Simulation summary

MnAlSi [I4mm] was studied in r2SCAN (remark: signs depend on the cell's orientation), where its piezoelectric stress coefficient (e15) equals 0.82 C/m², its piezoelectric stress coefficient (e31) equals -0.03 C/m² and its piezoelectric stress coefficient (e33) equals -2.07 C/m².
Within r2SCAN+U and HSE06, NaDyNiWO6 [P21] (remark: signs depend on the cell's orientation) is found to have a piezoelectric stress coefficient (e34) of 0.50 C/m² and a piezoelectric stress coefficient (e36) of 0.00 C/m².